DFT results

We ran DFT-LDA on FeCo₃ (No. 12) and found that its total magnetic moment is 7.10 μB per formula unit. When delta-NbN is calculated with r2SCAN+rVV10, the total magnetic moment is 0.00 μB per formula unit. When Lu2HfRe5Al (R-3m) is calculated with r²SCAN, the total magnetic moment is 0.00 μB per formula unit. We ran r2SCAN+rVV10 on SrHf₂N₃ (No. 164) and found that its total magnetic moment is 0.00 μB per formula unit. We ran r2SCAN+rVV10 on LiMg₂GaTe₄ (No. 31) and found that its total magnetic moment is 0.00 μB per formula unit. When TlCrHfSe₄ (No. 10) is calculated with r²SCAN, the total magnetic moment is 0.00 μB per formula unit. We ran r²SCAN on CoAsS (No. 31) and found that its total magnetic moment is 0.00 μB per formula unit. We ran r²SCAN on BaCrTiF₇ (No. 9) and found that its total magnetic moment is 0.00 μB per formula unit. We ran r²SCAN on Cr₄IrCoSi₂ (No. 115) (remark: doubtful; another spin order may be lower) and found that its total magnetic moment is 8.00 μB per formula unit. When PrIrSb (No. 62) is calculated with r²SCAN (remark: 4f moments left out), the total magnetic moment is 0.00 μB per formula unit. We ran r2SCAN+rVV10 on In₂BiSe (No. 141) and found that its total magnetic moment is 0.00 μB per formula unit. We ran GGA-PBE on ThCr2Si2-type BaCo2As2 (I4/mmm) (remark: other calculations of this phase find no net moment) and found that its total magnetic moment is 1.00 μB per formula unit. We ran r²SCAN on ScMoN₂ (No. 156) and found that its total magnetic moment is 0.00 μB per formula unit. When sulvanite Cu₃NbTe₄ (No. 215) is calculated with r2SCAN+rVV10, the total magnetic moment is 0.00 μB per formula unit. We ran SCAN+rVV10 on ZrNi₇ (No. 187) (remark: another spin order may be lower) and found that its total magnetic moment is 2.35 μB per formula unit. We ran GGA-PBE on Fe₂Co₄ZnSi (No. 166) (remark: another spin order may be lower) and found that its total magnetic moment is 10.03 μB per formula unit. We ran PBE+U on EuGa₂As₂ (No. 10) (remark: another spin order may be lower) and found that its total magnetic moment is 7.0 μB per formula unit. When hexagonal Y₂O₂S is calculated with r²SCAN, the total magnetic moment is 0.00 μB per formula unit. When Tl₉GaTi₃O₁₂ (No. 4) is calculated with r²SCAN, the total magnetic moment is 0.00 μB per formula unit. When HfCoNiGa (No. 216) is calculated with HSE, the total magnetic moment is 2.0 μB per formula unit. When NaAlSiTe₄ (No. 82) is calculated with r2SCAN+rVV10, the total magnetic moment is 0.00 μB per formula unit. We ran r2SCAN+rVV10 on Ca₃Cd₂O₅ (No. 71) and found that its total magnetic moment is 0.00 μB per formula unit. We ran r²SCAN on Zn2InO4 (C2/m) (remark: the magnetic order is undecided) and found that its total magnetic moment is 0.33 μB per formula unit. When LaFe₂Ge (No. 194) is calculated with HSE (remark: another spin order may be lower), the total magnetic moment is 4.31 μB per formula unit.